Simulation summary

| formula | symmetry | functional | result |
|---|---|---|---|
| Rh5AlFeCu5O13 | P3m1, no. 156 | r2SCAN+U | volume 11.4 Å^3/atom |
| Sr-Ca-Zn compound SrCa2Zn4 | Immm, no. 71 | DFT (r2SCAN) | reflectivity at 450 nm 68 %; reflectivity at 550 nm 70 %; reflectivity at 633 nm 76 %; reflectivity at 650 nm 75 % |